{"compound": "FeAlF6", "space_group": "P-31c", "method": "r2SCAN+U", "⟨q_Bader⟩(Fe) [e]": 2.20, "⟨q_Bader⟩(Al) [e]": 2.65, "⟨q_Bader⟩(F) [e]": -0.81}
{"compound": "chalcopyrite GaAlAs2", "space_group": "I-42d", "method": "r²SCAN", "ΔE relative to R3m [meV/atom]": 0.48}
{"compound": "B10Mg4Mn", "space_group": "P6/mmm", "method": "r²SCAN", "remark": "metallic, and in good metals electrons carry most of the heat", "B/G": 1.24, "longitudinal speed of sound [km/s]": 10.3, "speed of sound (transverse waves) [km/s]": 6.41, "v_m [km/s]": 7.07, "Debye temperature [K]": 1003, "minimum lattice thermal conductivity κ_min [W/m·K]": 2.9}
{"compound": "Ca3Ga2N4", "space_group": "C2/c", "system": "Ca on Ga's site", "method": "r2SCAN with HSE06 band edges", "remark": "further charges may be stable", "zero-phonon line energy E_ZPL for capture of an electron by the defect with charge 0 [eV]": 2.50, "lattice relaxation energy for electron capture by the 0 charge state [eV]": 0.66, "average vibrational quantum for electron capture by a centre of charge 0 [meV]": 53, "HR factor S, lower limit (e⁻ capture, charge state 0)": 12.5, "classical barrier for nonradiative electron capture in the 0 charge state [eV]": 1.28, "luminescence band maximum for radiative capture of an electron by the defect with charge 0 [eV]": 1.84}
{"compound": "Pd2Zr(103) slab", "space_group": "I4/mmm", "method": "r2SCAN+rVV10", "workfunction [eV]": 4.15}
{"compound": "Au4Cu2La", "space_group": "I4/mmm", "method": "r²SCAN", "EFG tensor eigenvalue V_zz for Cu [×10²¹ V/m²]": 0.19, "quadrupole asymmetry parameter for copper": 0.00, "absolute value of the nuclear quadrupole coupling constant of copper [MHz]": 1.03, "highest ν_NQR(Cu) [MHz]": 0.513}
{"compound": "CrMg2O4", "space_group": "C2/c", "method": "r2SCAN+U", "single-crystal elastic constant C44 [GPa]": 101, "single-crystal elastic constant C55 [GPa]": 101, "single-crystal elastic constant C66 [GPa]": 112, "single-crystal elastic constant C15 [GPa]": 10.2, "single-crystal elastic constant C25 [GPa]": -5.5, "single-crystal elastic constant C35 [GPa]": 14.3}
{"compound": "Cu7Sc2", "space_group": "R-3m", "method": "r²SCAN", "real relative permittivity (n² − k²) at 633 nm": -6.5, "imaginary part of the dielectric constant at a wavelength of 633 nm": 11}
{"compound": "AsCrNi", "space_group": "P-62m", "method": "r²SCAN", "imaginary part of the interband dielectric function at 3 eV": 12, "imaginary part of the interband dielectric function at 5 eV": 8.4}
{"compound": "BrCsHI", "space_group": "Pm", "method": "r2SCAN+rVV10", "E above hull [meV/atom]": 53, "cohesive energy (E_coh) [eV per atom]": 2.52, "crystal density [g/cm^3]": 3.45, "formation energy per atom including spin-orbit coupling [eV per atom]": -1.003}
{"compound": "Al2Hf2Ir2MgMn", "space_group": "P-4m2", "method": "r²SCAN", "EFG tensor eigenvalue V_zz for Mg [×10²¹ V/m²]": -0.05, "quadrupole asymmetry parameter for magnesium": 0.00, "absolute value of the nuclear quadrupole coupling constant of magnesium [MHz]": 0.255, "highest ν_NQR(Mg) [MHz]": 0.077, "EFG tensor eigenvalue V_zz for Hf [×10²¹ V/m²]": 4.20}
{"compound": "BaMo3Se3", "space_group": "P6_3/m", "method": "r²SCAN", "root-mean-square displacement of Ba along one axis at 0 K [Å]": 0.042, "root-mean-square displacement of Mo along one axis at 0 K [Å]": 0.032, "root-mean-square displacement of Se along one axis at 0 K [Å]": 0.042}
{"compound": "F-43m LiZnP(110) on F-43m InSb(110)", "method": "r2SCAN+rVV10 with HSE06 band edges", "valence band discontinuity ΔE_v (positive if higher in the film) [eV]": -0.48, "conduction band discontinuity ΔE_c (positive if higher in the film) [eV]": 1.29}
{"compound": "Cmcm TiSi2(010) on F-43m BeS(110)", "method": "r2SCAN+rVV10", "remark": "this method failed a lab check: work of separation", "interface separation energy [J m⁻²]": 1.07}
{"compound": "La2Mg4PtRu", "space_group": "Amm2", "method": "r²SCAN", "unscreened Drude plasma frequency ħω_p [eV]": 2.86, "lowest of the three principal unscreened plasma energies [eV]": 2.03, "lowest volume plasmon energy E_p [eV]": 11.09, "plasmonic figure of merit −ε′/ε″ at 633 nm": 0.14, "total solar absorptance of an opaque surface [%]": 41, "light transmittance τ_v of a 10 nm layer [%]": 27}
{"compound": "AgF2K", "space_group": "P6_3/mmc", "method": "DD-PBE0", "calculated band gap [eV]": 5.89}
{"compound": "murdochite-type MnNi6O8", "method": "spin-polarised G0W0@HSE06", "separation between the conduction band edge and the lowest unoccupied d level in G₀W₀ starting from HSE06 [eV]": 0.00}
{"compound": "As2S3SbY6", "space_group": "C2/m", "method": "r²SCAN", "unscreened Drude plasma frequency ħω_p [eV]": 4.00, "lowest of the three principal unscreened plasma energies [eV]": 3.54, "lowest volume plasmon energy E_p [eV]": 1.60, "width of the transparent region above the plasmon frequency [eV]": 0.00, "total solar absorptance of an opaque surface [%]": 55, "light transmittance τ_v of a 10 nm layer [%]": 66}
{"compound": "VO2", "space_group": "Cc", "measured": "VO2 (phase not stated): band gap = 0.67 eV (semiconducting state, below transition)", "method": "HSE", "calculated band gap [eV]": 2.11}
{"compound": "Ag2S3Te", "space_group": "Cmc2_1", "method": "r2SCAN+rVV10", "E above hull [meV/atom]": 56, "cohesive energy (E_coh) [eV per atom]": 3.04, "crystal density [g/cm^3]": 4.84, "formation energy per atom including spin-orbit coupling [eV per atom]": -0.022}
{"compound": "As2LaTi", "space_group": "C2/m", "method": "r2SCAN+rVV10", "formation energy from the elements [eV per atom]": -1.36}
{"compound": "Fr2RbScCl6", "space_group": "Fm-3m", "method": "r2SCAN+rVV10", "EFG tensor eigenvalue V_zz for Fr [×10²¹ V/m²]": 0.00, "EFG tensor eigenvalue V_zz for Rb [×10²¹ V/m²]": 0.00, "EFG tensor eigenvalue V_zz for Sc [×10²¹ V/m²]": 0.00, "EFG tensor eigenvalue V_zz for Cl [×10²¹ V/m²]": 4.07, "quadrupole asymmetry parameter for chlorine": 0.00, "absolute value of the nuclear quadrupole coupling constant of chlorine [MHz]": 8.04}
{"compound": "chalcopyrite MgP2Si", "system": "Mg diffusing interstitially, ion charge: 2, path: the easiest", "method": "r2SCAN on a learned potential's paths", "barrier height for migration [eV]": 0.27}
{"compound": "C5Zr6", "space_group": "C2/m", "method": "r²SCAN", "remark": "without LO-TO splitting", "highest optical phonon frequency at Γ [cm-1]": 640}
{"compound": "Ca2O3V", "space_group": "Immm", "method": "r2SCAN+U", "pressure derivative of the band gap [meV/GPa]": -12.1, "calculated band-gap deformation potential dE_g/d ln V [eV]": 1.62, "calculated slope of the minimum direct gap vs. ln(V/V_0) [eV]": 1.53, "log-log slope of magnetic moment versus volume": 0.21, "bulk modulus (K) [GPa]": 134}
{"compound": "F6NiPb", "space_group": "R-3", "method": "r2SCAN+U", "wavenumber shift per unit pressure of the highest-lying mode [cm-1/GPa]": 1.7, "Gruneisen parameter of the highest phonon mode": 0.09, "minimum mode Grüneisen parameter for frequencies at or above 50 cm-1": -0.6, "elastic bulk modulus [GPa]": 29}
{"compound": "Sc8GeAs5", "space_group": "I-4", "method": "r²SCAN", "density of states at the Fermi level [per eV per atom]": 0.62}
{"compound": "Ta4MoC4", "space_group": "I4/m", "method": "r²SCAN", "Ta–C nearest-neighbor distance [Å]": 2.13, "Mo–C nearest-neighbor distance [Å]": 2.19}
{"compound": "Ca4RuIn", "space_group": "C2/c", "method": "r²SCAN", "CIELAB lightness L*": 78, "a*": 3, "CIELAB b*": 2, "C* value in CIELAB color space": 3}
{"compound": "Ba2FeO6Ta(100) slab", "space_group": "Fm-3m", "system": "top layer half a layer of Ba2O2, then FeTaO4, from the bulk band edges", "method": "r2SCAN+U", "surface ionisation energy [eV]": 4.08}
{"compound": "LaMn2O5", "space_group": "Pbam", "system": "(010) surface, ending in 2 O over La", "method": "r2SCAN+U", "surface energy per unit area [J m⁻²]": 1.82}
{"compound": "CuGeP2", "space_group": "I-42d", "method": "PET-OMAD-S (machine-learned potential)", "remark": "without LO-TO splitting", "highest optical phonon frequency at Γ [cm-1]": 360}